r2SCAN gives Co as a dilute alloying solute in Ti₄CN₃ [Pm3̄m] a ΔH_sol(Co) of 1.71 eV, a heat of solution of cobalt at its solubility limit of 1.71 eV and a Co solute misfit volume ΔV of -0.4 Å3.